{"formula": "monoclinic Zr3Nb2CN4", "sg": "Cm, monoclinic", "case": "Hf_Nb (next to 3 C and 3 N), 1-in-6 replacement", "xc": "HSE06 hybrid DFT", "electronic density of states near the Fermi level (within about 0.4 eV) [states/eV per atom]": 0.293}
{"formula": "TaNbW6", "sg": "P4/mmm", "case": "Hf substituting for Ta, 1 in 4", "xc": "r2SCAN meta-GGA", "electronic density of states near the Fermi level (within about 0.4 eV) [states/eV per atom]": 0.414}
{"formula": "trigonal La3Sb2S", "sg": "P-3m1, trigonal", "case": "S_Sb (q = 0), cell size N_atoms = 24", "xc": "SCAN", "electronic density of states near the Fermi level (within about 0.4 eV) [states/eV per atom]": 0.369}
{"formula": "Yb2FeS4", "sg": "I41/amd", "case": "Al substituting for Fe, 1 in 4", "xc": "DFT (PBEsol)", "electronic density of states near the Fermi level (within about 0.4 eV) [states/eV per atom]": 3.066, "spin polarization near EF [%]": 34.07, "net spin magnetization integrated over the cell [Bohr magnetons]": 10.95, "largest local magnetic moment (spin contribution) [Bohr magnetons]": 3.299}
{"formula": "CrMnAs2", "sg": "Pmn21", "xc": "HSE12", "electronic density of states near the Fermi level (within about 0.4 eV) [states/eV per atom]": 0.250, "spin polarization near EF [%]": -26.10, "largest local magnetic moment (spin contribution) [Bohr magnetons]": 3.750}
{"formula": "rhombohedral MgHf2C", "sg": "R-3m, rhombohedral", "xc": "r2SCAN meta-GGA", "electronic density of states near the Fermi level (within about 0.4 eV) [states/eV per atom]": 0.414}
{"formula": "rock-salt HfN", "sg": "Fm-3m", "xc": "HSE06 hybrid DFT", "electronic density of states near the Fermi level (within about 0.4 eV) [states/eV per atom]": 0.257}
{"formula": "cubic Ta3Ag", "sg": "Pm-3n, cubic", "xc": "r2SCAN meta-GGA", "electronic density of states near the Fermi level (within about 0.4 eV) [states/eV per atom]": 1.128}
{"formula": "monoclinic ZrPtSe2Te2", "sg": "Cm, monoclinic", "xc": "SCAN+rVV10", "electronic density of states near the Fermi level (within about 0.4 eV) [states/eV per atom]": 0.203}
{"formula": "Sc2NO", "sg": "R-3m", "case": "neutral O vacancy, 28-atom cell", "xc": "mBEEF", "electronic density of states near the Fermi level (within about 0.4 eV) [states/eV per atom]": 0.277}
{"formula": "monoclinic Sc3HfZr2P6", "sg": "C2/m, monoclinic", "xc": "DFT (PBEsol)", "electronic density of states near the Fermi level (within about 0.4 eV) [states/eV per atom]": 0.353, "isotropic shear modulus μ (Hill approximation) [GPa]": 76.83, "E_VRH [GPa]": 191.3, "ω_max(Γ) of the simulation cell [cm⁻¹]": 356.6, "enthalpy of mixing ΔH_mix from the R-3m end members ScHfP2 and ScZrP2 [meV per atom]": -0.25, "νH": 0.245}
{"formula": "Ru3AsP", "sg": "P3m1", "case": "1 + 1 superlattice", "xc": "DFT-LDA", "electronic density of states near the Fermi level (within about 0.4 eV) [states/eV per atom]": 0.643}